First-principles data

Compound, Space group, Functional, Result
MnFe intermetallic, "Pm-3m, #221", optB86b-vdW, unit cell volume 21.68 Å³; number of atoms in the cell 2
RbInGa2 intermetallic, "C2, #5", DFT-r2SCAN, conventional cell volume 673.2 Å³; number of atoms in the cell 24; volume per atom 28.05 Å³
Fe4Pt2Pd3 intermetallic, "C2/m, #12", EAM (force field), unit-cell volume (18 atoms) 237.2 Å³
InAlGaAs2Sb, "P1, #1", PET-OMAD-S (machine-learned potential), volume of the unit cell (12 atoms) 317.0 Å³